When gamma-TiAl (P4/mmm) is calculated with DFT-PBEsol, the unit cell volume is 31.56 Å³, the number of atoms in the cell is 2 and the volume per atom is 15.78 Å³.
When Li2LaCuAs2 (C2/m, no. 12) is calculated with DFT-PBE, the volume of the conventional unit cell is 456.0 Å³ and the number of formula units Z is 4.